* AgAsGa2S2 [F222, No. 22]: DFT (PBEsol) bulk elastic modulus 70 GPa
* TiW3 [Fm-3m, No. 225], dilute solid solution of iron: DFT (PBEsol) iron heat of solution -0.13 eV, Fe solution enthalpy at saturation 0.78 eV, V(cell with one Fe solute) − V(pristine cell) -4.9 Å³
* Cs6Ta5ReOCl2F32 [P1]: r2SCAN+rVV10 bulk elastic modulus 17 GPa
* HSTb [P-6m2, No. 187]: DFT (r2SCAN) magnitude of the S quadrupole coupling constant 2.62 MHz, highest pure quadrupole resonance frequency of sulfur 1.31 MHz
* Gd5Ir2 [C2/c]: DFT (r2SCAN) elastic constant C44 33.0 GPa, elastic constant C55 30.9 GPa, elastic constant C66 15.0 GPa, elastic constant C15 1.1 GPa, elastic constant C25 -0.8 GPa, elastic constant C35 0.8 GPa
* K2PdSeTe [Imm2, No. 44]: r2SCAN+rVV10 enthalpy of formation -1.0 eV atom⁻¹
* GaO6Sc3 [R-3, No. 148]: DFT (r2SCAN) rate of change of the top mode's frequency with pressure 5.0 cm-1/GPa, mode Grüneisen parameter γ of the highest optical phonon 1.36, lowest Grüneisen parameter among modes from 50 cm-1 upward 0.2, B 190 GPa
* C12H10Cl2Cu2N2 [P2_1/c, No. 14]: r2SCAN+rVV10 Vzz(N) -6.42 ×10²¹ V/m², N-site field-gradient asymmetry parameter 0.14, magnitude of the N quadrupole coupling constant 3.17 MHz, highest pure quadrupole resonance frequency of nitrogen 2.49 MHz, Vzz(Cu) -5.87 ×10²¹ V/m², Cu-site field-gradient asymmetry parameter 0.48